In4PN2Sb (P-4m2) | MACE-MPA-0 (machine-learned potential) (remark: without LO-TO splitting) | highest phonon wavenumber at q = 0 (without LO–TO splitting) 413 cm^-1